Calculations on LuInN2 (space group I41/amd) with LDA (remark: doubtful) yield a hole mass (harmonic mean over directions) of 0.753 m_e.

Calculations on amorphous Al0.9In0.1O0.91N0.39 on 4H-SiC with r²SCAN with hybrid band edges (remark: a learned potential made the glass) yield a hole barrier of 1.66 eV.

With r²SCAN, we obtain for trigonal Rb₂RhF₆ (space group P-3m1, #164) an isochoric specific heat at 298 K of 0.505 J/(g K).

Calculations on recoil-free γ-ray resonance absorption by tin-119 in tetragonal RhSn₂ (space group I4/mcm, #140) with r²SCAN yield an isomer shift against CaSnO3 or SnO2 (Sn) of 2.04 mm/s, a quadrupole splitting (Sn) of 0.83 mm/s, a field gradient Vzz (Sn) of -9.08 ×10²¹ V/m² and a field gradient's asymmetry (Sn) of 0.82.

With HSE06, we obtain for Sr2CeUO6 (space group P21/c) a computed band gap of 2.82 eV.

With r²SCAN, we obtain for a neutral yttrium vacancy defect in orthorhombic Y₂Ni₃Si₅ (space group Ibam, #72) (yttrium-rich environment) a unrelaxed formation energy of 4.42 eV and a change of net moment of 0.0 μB.

With r²SCAN, we obtain for rhombohedral LaNi₄ZnGa₂ (space group R-3m, #166) a resistivity times mean free path along worst axis of 15.9 ×10⁻¹⁶ Ω m².

Calculations on tetragonal V₇Cr (space group I4/mmm, #139) with r²SCAN yield a hydrostatic bulk modulus of 164 GPa.

Calculations on tetragonal V₄GaSn (space group P4/mmm, #123) with GGA-PBEsol yield a lowest optical phonon at the zone centre (negative if imaginary) of 119.0 cm⁻¹.

Calculations on recoil-free γ-ray resonance absorption by ruthenium-99 in monoclinic La₂RuCu₂ (space group C2/m, #12) with r²SCAN yield an isomer shift against Ru metal (Ru) of 0.05 mm/s, a quadrupole coupling (Ru) of -0.82 mm/s, a field gradient Vzz (Ru) of -10.6 ×10²¹ V/m² and a field gradient's asymmetry (Ru) of 0.63.

Calculations on O on N's site in PNF2 (space group Cmc21) (in the growth that favours it most) with r²SCAN+rVV10 with HSE06 band edges (remark: further charges may be stable) yield a formation energy with Fermi level at valence band top (charge +1) of -1.99 eV, a formation energy with Fermi level at valence band top (charge 0) of 1.94 eV and a formation energy with Fermi level at valence band top (charge -1) of 5.72 eV.

Calculations on the C49 zirconium disilicide (001)/hexagonal copper scandium oxide (10-10) interface with r²SCAN+rVV10 (remark: this method failed a lab check: work of separation) yield a work of separation of 1.25 J/m².